Calculated properties

crystal; space group; functional; result
Pb₄SSe₂Te; C2/m, #12; PET-OMAD-S (machine-learned potential); "cell volume V 462.5 Å³; number of formula units Z 2"
La2Zn5Pb; Cmcm; DFT (r2SCAN); "cell volume V 702.1 Å³; number of formula units Z 4"
potassium sodium magnesium hydride (K₂Na₂Mg₃H₁₀); I4/mmm, #139; DFT (r2SCAN); "cell volume V 428.7 Å³; number of formula units Z 2"
iron platinum phosphide (FePt₅P); P4/mmm, #123; DFT (r2SCAN); cell volume V (Z = 1) 104.6 Å³
PtSiS; Pca2₁, #29; MACE-MPA-0 (machine-learned potential); "cell volume V (12 atoms) 200.3 Å³; volume per atom 16.69 Å³"
KC4N3; R-3c; DFT (r2SCAN); "cell volume V (hexagonal axes) 796.3 Å³; number of atoms in the cell 48"
RuMo intermetallic; R3̄m, #166; rSCAN; "cell volume V (hexagonal axes, 6 atoms) 87.35 Å³; volume per atom 14.56 Å³"
Ga₂Sb₂Te₅; P3m1, #156; r2SCAN+rVV10; "cell volume V 287.6 Å³; number of atoms in the cell 9"
RuPt4Pd; P4/mmm; r2SCAN+D3(BJ); "cell volume V 88.11 Å³; number of formula units Z 1; volume per atom 14.68 Å³"
rubidium zinc arsenide (RbZnAs); P6₃/mmc, #194; r2SCAN+D3(BJ); "cell volume V 165.7 Å³; number of atoms in the cell 6"
Al₂AsP; P4̄m2, #115; PET-OMat-S (machine-learned potential); cell volume V (4 atoms) 88.62 Å³
rubidium gold hydride (RbAuH₄); C2/c, #15; DFT (r2SCAN); "cell volume V 413.5 Å³; number of formula units Z 4; volume per atom 17.23 Å³"